Simulation summary

HSEsol gives Cu12Cd6ThGe5Te24 [C2] a volume of the conventional unit cell of 2738 Å³ and a number of formula units Z of 2.
r2SCAN+rVV10 gives Ba2CaCl6 [P21/c, no. 14] a conventional cell volume of 524.7 Å³ and a number of formula units Z of 2.
r²SCAN gives CaMgAu5 [I-4m2, no. 119] a unit cell volume (14 atoms) of 271.7 Å³ and a volume per atom of 19.41 Å³.
r²SCAN gives MgZn3S4 [Cm, no. 8] a cell volume V of 325.5 Å³ and a number of atoms in the cell of 16.
MACE-MPA-0 (machine-learned potential) gives VRe2Sn [Ama2, no. 40] a unit-cell volume of 256.9 Å³ and a number of formula units Z of 4.
EAM (force field) gives W2Mo [P4/mmm, no. 123] a conventional cell volume of 95.31 Å³ and a number of atoms in the cell of 6.
r²SCAN predicts that Gd16Bi15PO48 [R3, no. 146] has a cell volume V (hexagonal axes, 240 atoms) of 3838 Å³.
rVV10 gives PtSeTe [C2/m, no. 12] a unit-cell volume of 294.5 Å³ and a number of formula units Z of 4.